{"formula": "LiAlSi2O6", "sg": "C2/c", "case": "Mg on Li's site", "xc": "r2SCAN with HSE06 band edges", "no. of unpaired e⁻ (charge +1)": 0.00, "no. of unpaired e⁻ (charge 0)": 1, "no. of unpaired e⁻ (charge -1)": 0.00}
{"formula": "rhombohedral DyOF", "case": "point defect O_F", "xc": "r2SCAN with HSE06 band edges", "no. of unpaired e⁻ (charge +2)": 1, "no. of unpaired e⁻ (charge +1)": 0.00, "no. of unpaired e⁻ (charge -1)": 0.00}
{"formula": "β-GeS2", "sg": "P2_1/c, no. 14", "case": "point defect N_S, Wyckoff position 4e at (0.07, 0.17, 0.6)", "xc": "r2SCAN+rVV10 with HSE06 band edges", "no. of unpaired e⁻ (charge +3)": 0.00, "no. of unpaired e⁻ (charge +1)": 0.00, "no. of unpaired e⁻ (charge 0)": 1, "no. of unpaired e⁻ (charge -1)": 0.00}
{"formula": "potassium gold phosphide (K2AuP)", "sg": "Cmcm, no. 63", "case": "point defect Au_K", "xc": "r2SCAN+rVV10 with HSE06 band edges", "no. of unpaired e⁻ (charge 0)": 0.00, "no. of unpaired e⁻ (charge -1)": 1, "no. of unpaired e⁻ (charge -2)": 0.00}